Computed values

- γ2-Mn5Al8 [R3m]: r2SCAN+rVV10 (remark: doubtful: it includes the strain energy of another functional's geometry) formation energy -0.17 eV/atom; vs experiment: formation enthalpy = -40.8 kcal/mol (298 K)
- Cd₂SPo (110) surface [I4̄2d, #122], slab thickness = 8.9 Å: revTPSS (remark: doubtful: it includes the strain energy of another functional's geometry) E_surf 0.22 J/m²
- SiSSe [Cmmm, #65], substitutional tin impurity at the silicon site, 1 out of 8: HSE06+D3(BJ) theoretical maximum gap around the Fermi energy 2.797 eV, theoretical electronic gap between occupied and empty levels 2.797 eV
- β-VO₅P [Pnma, #62]: r2SCAN electron effective mass 5.80 mₑ
- InBi₂O₄Cl [P4/mmm, #123]: r2SCAN Vzz(Bi) -29.1 ×10²¹ V/m², Bi-site field-gradient asymmetry parameter 0.00, absolute value of eQV_zz/h at the bismuth nucleus 297 MHz, maximum bismuth nuclear quadrupole resonance (NQR) frequency 49.5 MHz, Vzz(In) -0.71 ×10²¹ V/m², In-site field-gradient asymmetry parameter 0.00
- HfZrS3Te [P3m1], +0.75% biaxial strain in the (0001) plane: r2SCAN+D3(BJ) frequency of the lowest Γ-point optical mode (negative values denote imaginary frequencies) 24.71 cm-1
- NiP₃O₉ [Pccn, #56]: HSE06 theoretical bandgap 1.96 eV
- Nb₂K₄O₇ [C2/m, #12]: r2SCAN convex hull distance ΔE_hull 53 meV per atom, E_coh 5.27 eV/atom, D_calc 2.98 g/cc